Calculations on HgBr2 (Cmc2_1) with SevenNet-l3i5+D3(BJ) (machine-learned potential) yield a volume of the conventional unit cell of 381.1 Å³ and a number of atoms in the cell of 12. Calculations on In2VTe4 (P-3m1) with r2SCAN+rVV10 yield a volume of the conventional unit cell of 230.7 Å³ and a number of formula units Z of 1.